DFT results

When MnN (F-43m) is calculated with r2SCAN, the formation energy is -0.44 eV/atom.
When FeRuSi4 (Pmma) (2 + 2 superlattice) is calculated with SCAN, the formation energy is -0.36 eV/atom.
We ran LDA on Zn3Ga (R-3m) (remark: doubtful: it includes the strain energy of another functional's geometry) and found that its formation energy is 0.05 eV/atom.
We ran PBEsol on La4Ti2N4TeS3 (Amm2) and found that its formation energy is -1.86 eV/atom.
When C2H14N2Nd2O16S4 (P21/c) is calculated with r²SCAN+rVV10, the formation energy is -1.38 eV/atom.
When Ba4PaPu3O12 (C2/m) is calculated with r2SCAN, the formation energy is -3.41 eV/atom.
We ran PBEsol on Fr4BiAsSb4 (Fmm2) and found that its formation energy is -0.29 eV/atom.
We ran r2SCAN on Au2CuSi (Imm2) and found that its formation energy is 0.02 eV/atom.
When Tl2PBi (I-42d) is calculated with r²SCAN+SOC, the formation energy is 0.17 eV/atom.
We ran r2SCAN on Cr3Mn2Ga2 (R-3m) and found that its formation energy is -0.09 eV/atom.
We ran r2SCAN on Y2NbN3 (P63/mmc) and found that its formation energy is -1.72 eV/atom.
When V3Fe3Al2 (R3m) is calculated with r2SCAN, the formation energy is -0.21 eV/atom.
We ran optPBE-vdW on ordered In2Se1.5S1.5 (Cm) and found that its formation energy is -0.58 eV/atom.
When ordered Ga0.5Al0.5N (Pmm2) is calculated with vdW-DF-cx (remark: doubtful: it includes the strain energy of another functional's geometry), the formation energy is -1.09 eV/atom.
We ran r2SCAN on Fe13Ir3 (Amm2) and found that its formation energy is -0.10 eV/atom.
When LaFe2Co2B (Cmm2) is calculated with r2SCAN, the formation energy is -0.10 eV/atom.